Computed values

When ordered Mg₀.₅Cd₀.₅Br₂ (space group #12) is calculated with r²SCAN+rVV10 shifted to the HSE06 gap, the refractive index in the long-wavelength limit is 1.92, the ion-clamped dielectric constant is 3.68, the index of refraction n for 589 nm light is 1.96, the long-wavelength Δn is 0.039, the 589 nm birefringence is 0.043 and the Abbe number Vd is 30.
We ran r²SCAN+rVV10 shifted to the HSE06 gap on NpBi₂Rb₃Se₆ (space group #12) and found that its refractive index in the long-wavelength limit is 2.57, its ion-clamped dielectric constant is 6.58, its index of refraction n for 589 nm light is 2.79, its long-wavelength Δn is 0.194, its 589 nm birefringence is 0.272 and its photon energy at which the direct absorption coefficient reaches 1 μm⁻¹ is 2.59 eV.
When Ni₅Ta₃Sb₅ (space group #5) is calculated with r²SCAN shifted to the HSE06 gap, the refractive index in the long-wavelength limit is 4.27, the ion-clamped dielectric constant is 18.2, the index of refraction n for 589 nm light is 5.09, the long-wavelength Δn is 0.048, the 589 nm birefringence is 0.340 and the photon energy at which the direct absorption coefficient reaches 1 μm⁻¹ is 1.24 eV.
We ran r²SCAN shifted to the HSE06 gap on Cu₂YGdO₂S₂ (space group #99) and found that its refractive index in the long-wavelength limit is 2.50, its ion-clamped dielectric constant is 6.25, its index of refraction n for 589 nm light is 2.64, its long-wavelength Δn is 0.102, its 589 nm birefringence is 0.137 and its photon energy at which the direct absorption coefficient reaches 1 μm⁻¹ is 2.79 eV.
We ran r²SCAN+rVV10 shifted to the HSE06 gap on ordered BaTe₀.₅Se₀.₅ (space group #160) and found that its refractive index in the long-wavelength limit is 2.28, its ion-clamped dielectric constant is 5.19, its index of refraction n for 589 nm light is 2.44, its long-wavelength Δn is 0.080, its 589 nm birefringence is 0.106 and its Abbe number Vd is 8.9.
When AlBa₃S₄Br (space group #62) is calculated with r²SCAN+rVV10 shifted to the HSE06 gap, the refractive index in the long-wavelength limit is 2.12, the ion-clamped dielectric constant is 4.48, the index of refraction n for 589 nm light is 2.19, the long-wavelength Δn is 0.037, the 589 nm birefringence is 0.040 and the Abbe number Vd is 22.
When C₄H₂O₄ (space group #11) is calculated with r²SCAN+rVV10 shifted to the HSE06 gap, the refractive index in the long-wavelength limit is 1.86, the ion-clamped dielectric constant is 3.45, the index of refraction n for 589 nm light is 1.92, the long-wavelength Δn is 0.573, the 589 nm birefringence is 0.642 and the Abbe number Vd is 20.
When SnLa₃K₃S₈ (space group #166) is calculated with r²SCAN+rVV10 shifted to the HSE06 gap, the refractive index in the long-wavelength limit is 2.18, the ion-clamped dielectric constant is 4.76, the index of refraction n for 589 nm light is 2.34, the long-wavelength Δn is 0.168, the 589 nm birefringence is 0.215 and the photon energy at which the direct absorption coefficient reaches 1 μm⁻¹ is 1.92 eV.